Task: estimate the DFT (r2SCAN) result for NaPb3 (space group Pm-3m).
Answer: density 9.13 g/cm3, energy relative to the most stable decomposition products -11 meV atom⁻¹, atomisation energy per atom 2.54 eV per atom and N(E_F) 0.63 per eV per atom

Task: estimate the DFT-PBEsol result for tetragonal TiNbC2 (space group P4/mmm, #123).
Answer: density 6.524 g/cm3, average nearest-neighbour interatomic distance 2.184 Å, average distance from Ti to its 6 nearest neighbors 2.189 Å and average distance from Nb to its 6 nearest neighbors 2.189 Å

Task: estimate the r2SCAN+U result for SrLaVTcO6 (space group Pc).
Answer: density 6.39 g/cm3 and energy relative to the most stable decomposition products 4 meV atom⁻¹

Q: What does DFT (r2SCAN) give for cubic Zr2CuZn (space group Fm-3m, #225)?
A: The density is 7.23 g/cm3, the energy relative to the most stable decomposition products is 59 meV atom⁻¹ and the atomisation energy per atom is 4.37 eV per atom.

Task: estimate the DFT-PBE result for Ti2TaOs3Si3 (space group Ima2).
Answer: density 11.80 g/cm3, energy relative to the most stable decomposition products 11 meV atom⁻¹, atomisation energy per atom 7.09 eV per atom and N(E_F) 0.55 per eV per atom

Q: What does DFT (r2SCAN) give for BiF3 (space group Pmmn)?
A: The density is 8.76 g/cm3, the energy relative to the most stable decomposition products is 84 meV atom⁻¹ and the atomisation energy per atom is 3.76 eV per atom.
Experiment gives BiF3 (phase not stated) a density of 8.3 g/cm³ and a cohesive energy of 3.47 eV per atom (heats of formation).

Task: estimate the DFT (r2SCAN) result for cubic MgHfFe4 (space group F-43m, #216).
Answer: density 8.29 g/cm3, energy relative to the most stable decomposition products 96 meV atom⁻¹, atomisation energy per atom 4.49 eV per atom and N(E_F) 1.23 per eV per atom

Q: What does DFT-PBE give for monoclinic iron(III) niobate (space group P2/c, #13)?
A: The density is 5.28 g/cm3, the energy relative to the most stable decomposition products is 47 meV atom⁻¹ and the atomisation energy per atom is 6.11 eV per atom.

Q: What does DFT (r2SCAN) give for orthorhombic Ba2La2Cu2ZnSiO10 (space group Aea2, #41)?
A: The density is 6.27 g/cm3, the energy relative to the most stable decomposition products is 106 meV atom⁻¹ and the atomisation energy per atom is 5.56 eV per atom.

Task: estimate the DFT (r2SCAN) result for tetragonal Sr2AlSbO6 (space group P4/mmm, #123).
Answer: density 5.89 g/cm3, energy relative to the most stable decomposition products 51 meV atom⁻¹ and atomisation energy per atom 5.41 eV per atom

Q: What does r2SCAN+U give for rhombohedral MnVBr6 (space group R-3, #148)?
A: The density is 4.54 g/cm3.

Q: What does r2SCAN+rVV10 give for tetragonal Cs3ZnH5 (space group I4/mcm, #140)?
A: The density is 3.91 g/cm3, the energy relative to the most stable decomposition products is -2 meV atom⁻¹ and the atomisation energy per atom is 2.09 eV per atom.

Q: What does DFT (r2SCAN) give for AgCrSe2 (space group R3m)?
A: The density is 6.23 g/cm3, the energy relative to the most stable decomposition products is -9 meV atom⁻¹ and the atomisation energy per atom is 3.43 eV per atom.

Task: estimate the r2SCAN+D4 result for rhombohedral Li4BiSe2I3 (space group R3m, #160).
Answer: density 4.47 g/cm3

Task: estimate the DFT (r2SCAN) result for hexagonal NbC (niobium carbide) (space group P63/mmc, #194).
Answer: density 7.34 g/cm3, atomisation energy per atom 7.28 eV per atom and N(E_F) 0.417 per eV per atom
When NbC (NaCl type, Fm-3m) is measured, the cohesive energy is 8.16 eV per atom. When NbC (cubic, Fm-3m) is measured, the density is 7.82 g/cm³ (298 K).

Task: estimate the DFT-PBE result for cubic Y2PdAu (space group Fm-3m, #225).
Answer: density 8.83 g/cm3, energy relative to the most stable decomposition products 40 meV atom⁻¹, atomisation energy per atom 4.65 eV per atom and N(E_F) 0.74 per eV per atom

Task: estimate the DFT-PBE result for orthorhombic BeSiN2 (beryllium silicon nitride) (space group Pmc21, #26).
Answer: density 3.20 g/cm3, energy relative to the most stable decomposition products 3 meV atom⁻¹ and atomisation energy per atom 5.90 eV per atom
Experimentally, BeSiN2 (wurtzite, P63mc) has a density of 3.24 g/cm³ (X-ray density).

Task: estimate the DFT (r2SCAN) result for RbOCN (space group Ima2).
Answer: density 2.91 g/cm3 and atomisation energy per atom 5.08 eV per atom

Q: What does r2SCAN+rVV10 give for tetragonal InAl4P5 (space group I-4, #82)?
A: The density is 2.94 g/cm3, the energy relative to the most stable decomposition products is 1 meV atom⁻¹ and the atomisation energy per atom is 4.19 eV per atom.

Q: What does hybrid DFT (HSE06) give for cubic Li2AgBi (space group F-43m, #216)?
A: The density is 7.01 g/cm3 and the energy relative to the most stable decomposition products is -10 meV atom⁻¹.

Q: What does r2SCAN+rVV10 give for orthorhombic GdCu2 (space group Imma, #74)?
A: The density is 8.93 g/cm3, the energy relative to the most stable decomposition products is -16 meV atom⁻¹, the atomisation energy per atom is 4.38 eV per atom and the N(E_F) is 0.65 per eV per atom.

Q: What does DFT-PBE give for cubic ZrH3 (zirconium trihydride) (space group Fm-3m, #225)?
A: The density is 5.52 g/cm3, the atomisation energy per atom is 3.50 eV per atom and the N(E_F) is 0.41 per eV per atom.

Task: estimate the DFT (r2SCAN) result for Be3Al2Si6O18 beryl.
Answer: density 2.63 g/cm3, energy relative to the most stable decomposition products -5 meV atom⁻¹ and atomisation energy per atom 6.44 eV per atom
As measured, Be3Al2Si6O18 (P6/mcc) has a density of 2.65 g/cm³ (beryl, synthetic emerald, flux grown).

Q: What does r2SCAN+rVV10 give for Pb4CdTe5 (space group I4/m)?
A: The density is 7.98 g/cm3, the energy relative to the most stable decomposition products is 34 meV atom⁻¹ and the atomisation energy per atom is 3.09 eV per atom.